DFT results

Crystal	Symmetry	System	Functional	Electronic heat capacity coefficient γ [mJ/(mol K²)]	experiment
FePTe4	C2/m	-	PBEsol+DMFT	14.670	-
epsilon-Fe	-	+2% [1-100] uniaxial strain	PBEsol+DMFT	4.386	unstrained Fe (α, Im-3m): Sommerfeld coefficient = 4.98 mJ/(mol K²) (low-temperature specific heat)
L21 HfCo₂Ga	-	-3% [111] uniaxial strain	PBEsol+DMFT	23.764	-
Ti₂CoPd (1 1 0) surface	No. 123	slab thickness = 4.0 Å	PBEsol+DMFT	17.536	-